{"formula": "Zr₂NbIr", "sg": "P4/mmm", "xc": "r2SCAN meta-GGA", "electronic density of states at the Fermi level N(E_F) [per eV per atom]": 1.17}
{"formula": "Sc4P3Se", "sg": "I4/mmm", "xc": "HSE06 hybrid DFT", "D(E) averaged from about 0.2 eV below to about 0.2 eV above E_F [states/eV per atom]": 0.189}
{"formula": "zinc-blende GaP", "sg": "F-43m", "case": "S on P's site next to a vacancy of P", "xc": "HSE06 hybrid DFT", "remark": "S_P–v_P can rearrange into a lower defect", "total magnetization for charge state q = +2 [μB]": 0}
{"formula": "CuAgZn₂", "sg": "Fm-3m", "xc": "N12", "bulk elastic modulus [GPa]": 107}